Calculated properties

Rb₃La₂ScTe₆ [C2/m, #12] by r2SCAN+rVV10 => minimum Sc–Te interatomic distance 3.00 Å, minimum La–Te interatomic distance 3.22 Å, minimum Rb–Te interatomic distance 3.58 Å
Fr₃OsH₇ [Fmm2, #42] by r²SCAN => minimum Os–H interatomic distance 1.67 Å, minimum Fr–H interatomic distance 2.96 Å
La5Ti5O17 [Pnnm] by r2SCAN+U => minimum Ti–O interatomic distance 1.81 Å, minimum La–O interatomic distance 2.42 Å
Nd₃AgSiS₇ [P6₃, #173] by r²SCAN => minimum Si–S interatomic distance 2.10 Å, minimum Ag–S interatomic distance 2.44 Å, minimum Nd–S interatomic distance 2.87 Å
CuMg₁₄NiO₁₆ [Pmmm, #47] by r2SCAN+U => minimum Ni–O interatomic distance 2.04 Å, minimum Cu–O interatomic distance 2.05 Å, minimum Mg–O interatomic distance 2.06 Å
CsGeH₃ [Pnma, #62] by r²SCAN => minimum Ge–H interatomic distance 1.60 Å, minimum Cs–H interatomic distance 3.12 Å
Tm₂MoO₆ [C2/c, #15] by r²SCAN => minimum Mo–O interatomic distance 1.78 Å, minimum Tm–O interatomic distance 2.13 Å
Rh2CrSi [Cmcm] by r²SCAN => minimum Rh–Si interatomic distance 2.41 Å, minimum Rh–Cr interatomic distance 2.65 Å
RbLiMn₂Br₆ [C2/c, #15] by r2SCAN+U+rVV10 => minimum Li–Br interatomic distance 2.48 Å, minimum Mn–Br interatomic distance 2.48 Å, minimum Rb–Br interatomic distance 3.31 Å
hexagonal BaZrSe3 [P63/mmc] by r2SCAN+rVV10 => minimum Zr–Se interatomic distance 2.68 Å, minimum Ba–Se interatomic distance 3.58 Å
K3USe4 [P2/c] by r2SCAN+rVV10 => minimum U–Se interatomic distance 2.69 Å, minimum K–Se interatomic distance 3.16 Å
Ca₃Pt₄In₇ [C2/m, #12] by r²SCAN => minimum Pt–In interatomic distance 2.68 Å, minimum Ca–Pt interatomic distance 3.17 Å
TlMnGeCl₆ [P312, #149] by r2SCAN+U+rVV10 => minimum Ge–Cl interatomic distance 2.47 Å, minimum Mn–Cl interatomic distance 2.53 Å, minimum Tl–Cl interatomic distance 3.13 Å
La₆SiP₂Te₃ [C2/m, #12] by r2SCAN+rVV10 => minimum La–P interatomic distance 2.99 Å, minimum La–Si interatomic distance 3.03 Å, minimum La–Te interatomic distance 3.27 Å
LuNi₂Al₃ [P6/mmm, #191] by r²SCAN => minimum Ni–Al interatomic distance 2.46 Å, minimum Lu–Ni interatomic distance 2.77 Å
PbTaF7 [P21/m] by r²SCAN => minimum Ta–F interatomic distance 1.91 Å, minimum Pb–F interatomic distance 2.48 Å
NiPt [I4/mmm, #139] by r²SCAN => minimum Ni–Pt interatomic distance 2.53 Å, shortest Ni–Ni distance 2.55 Å, shortest Pt–Pt distance 2.67 Å
W₂CoRh₅ [Amm2, #38] by r²SCAN => minimum W–Rh interatomic distance 2.64 Å, minimum W–Co interatomic distance 2.65 Å, shortest Rh–Rh distance 2.66 Å
Li₄CoFeO₆ [P1, #1] by r2SCAN+U => minimum Co–O interatomic distance 1.82 Å, minimum Fe–O interatomic distance 1.87 Å, minimum Li–O interatomic distance 1.97 Å
PrPt₄In [F-43m, #216] by r²SCAN => shortest Pt–Pt distance 2.70 Å, minimum Pr–Pt interatomic distance 3.18 Å, minimum Pt–In interatomic distance 3.18 Å
MnIr4Al3 [Pmmm] by r²SCAN => minimum Ir–Al interatomic distance 2.56 Å, minimum Mn–Ir interatomic distance 2.60 Å
Zr₄N₅ [I4/m, #87] by r²SCAN => minimum Zr–N interatomic distance 2.18 Å
LaCe(AsO₄)₂ [I-4m2, #119] by r2SCAN+U => minimum As–O interatomic distance 1.69 Å, minimum Ce–O interatomic distance 2.44 Å, minimum La–O interatomic distance 2.45 Å
RuAuZn₂ [P4/mmm, #123] by r²SCAN => minimum Au–Zn interatomic distance 2.66 Å, minimum Ru–Zn interatomic distance 2.66 Å